crystal  space group  theory  remark  result
Sr2TiPbO6  P4/mmm, No. 123  PBEsol  -  cell volume 134.9 Å³; number of formula units Z 1
bcc Sn  Im-3m, No. 229  WC  -  volume of the unit cell 52.30 Å³; number of atoms in the cell 2
CoPdNi2Ge4  Pm, No. 6  PET-OMat-S (machine-learned potential)  -  unit cell volume 114.1 Å³; number of formula units Z 1
Cd7S3Te4  R3m, No. 160  PBEsol+D3  -  volume of the conventional unit cell (hexagonal axes) 1201 Å³; number of formula units Z 3
CsCaAl5Ge3  P4mm, No. 99  PBE  -  volume of the conventional unit cell 244.0 Å³; number of formula units Z 1
SrMg2Pb2  I4/mmm  optB86b-vdW  -  conventional cell volume (Z = 2) 305.6 Å³
Ga2TeS  P4/mmm, No. 123  rSCAN  -  cell volume V (4 atoms) 87.42 Å³
NaTi2Cl6  Fdd2  PBE  -  cell volume (72 atoms) 1752 Å³
KAg  P4/mmm  LDA  -  cell volume 54.36 Å³; number of formula units Z 1
Sr2CaONH  Pnma  HSE06  -  unit cell volume 418.1 Å³; number of atoms in the cell 24; volume per atom 17.42 Å³
InGa5P6  R3  PBEsol+D3(BJ)  -  cell volume (hexagonal axes, Z = 3) 731.2 Å³
Hf4Ru5Zn  P4/mmm  PBEsol  -  conventional cell volume 158.6 Å³; number of atoms in the cell 10; volume per atom 15.86 Å³
defect chalcopyrite MnGa2S4  -  r2SCAN  -  conventional cell volume (Z = 2) 306.2 Å³; volume per atom 21.87 Å³
WPbO4  P213  PBEsol  -  volume of the unit cell (Z = 4) 396.0 Å³
Sr2HCl2F  P-4m2, No. 115  r2SCAN  -  cell volume 118.0 Å³; number of formula units Z 1
Y2AuMg  Fm-3m, No. 225  PET-MAD-S 1.6 (machine-learned potential)  -  unit cell volume (Z = 4) 389.5 Å³; volume per atom 24.34 Å³
MoPt2SiGe2  Pmc21, No. 26  PBEsol  -  unit cell volume (12 atoms) 184.0 Å³
WZr2S3Se3  P3m1, No. 156  rVV10  -  conventional cell volume 206.0 Å³; number of formula units Z 1
Cs4PbNp3O12  Im-3m  r2SCAN+U  -  conventional cell volume (Z = 2) 696.8 Å³; volume per atom 17.42 Å³
MgHgS2  R3m, No. 160  AM05  -  unit cell volume (hexagonal axes) 294.2 Å³; number of atoms in the cell 12
Ba4La2Cu4Ta2O17  P4/mmm, No. 123  r2SCAN  -  volume of the conventional unit cell (Z = 1) 380.8 Å³; volume per atom 13.13 Å³
Mg2Ni3Zn  P63/mmc  r2SCAN  -  unit cell volume (12 atoms) 160.9 Å³
AgCuIn  P-6m2, No. 187  PET-OMat-S (machine-learned potential)  -  volume of the conventional unit cell (Z = 4) 212.5 Å³
MgNiAl6V8O32  P1, No. 1  r2SCAN+rVV10  -  unit cell volume 566.4 Å³; number of formula units Z 1; volume per atom 11.80 Å³
EuCo4P3  P4/mmm, No. 123  MACE-MPA-0 (machine-learned potential)  -  volume of the unit cell (8 atoms) 114.4 Å³
SnGeO3  Cmcm, No. 63  optB88-vdW  doubtful: it relaxed to a cell whose proportions differ from the given one's by over 8%  unit cell volume (Z = 4) 258.3 Å³
CoGa2S4  I-4  HSE06  -  conventional cell volume 296.6 Å³; number of atoms in the cell 14
Fe5Ni7  C2/m, No. 12  r2SCAN  -  volume of the conventional unit cell 266.4 Å³; number of atoms in the cell 24
NiAs-type TiTe  -  MACE-MPA-0 (machine-learned potential)  -  volume of the unit cell (4 atoms) 85.92 Å³
LiBe4P3  Cmcm, No. 63  r2SCAN  -  unit cell volume 425.6 Å³; number of atoms in the cell 32
Co2NiP  I-4, No. 82  r2SCAN+rVV10  -  volume of the conventional unit cell 338.2 Å³; number of formula units Z 8
Mg2CuZnO4  P4mm, No. 99  SevenNet-l3i5 (machine-learned potential)  -  volume of the unit cell (Z = 1) 77.77 Å³